DFT results

Within HSE06 + SOC, the Mg0.3125Hg0.6875Se/MgTe0.375S0.625 heterojunction, (110) orientation, at the in-plane lattice constant of CdS0.125Se0.875 is found to have an electron barrier from the first layer into the second of 1.732 eV, a hole barrier from the first layer into the second of -0.032 eV, a calculated first layer's gap of 0.718 eV and a calculated second layer's gap of 2.417 eV.
Within HSE06 + SOC, the InP0.9375As0.0625/InP0.375As0.625 heterojunction, (001) orientation, at the in-plane lattice constant of InP is found to have an electron barrier from the first layer into the second of -0.265 eV, a hole barrier from the first layer into the second of -0.347 eV, a calculated first layer's gap of 1.309 eV and a calculated second layer's gap of 0.697 eV.